Simulation summary

formula & space group & method & superconducting temperature at other mu star without 4f moments (0.10) [K] & superconducting temperature at other mu star without 4f moments (0.16) [K] \\
\hline
Tb$_2$PtAl$_6$Si$_4$ & #166 & r2SCAN meta-GGA & 0.00 & 0.00 \\
ErZnGa & #186 & r2SCAN meta-GGA & 0.00 & 0.00 \\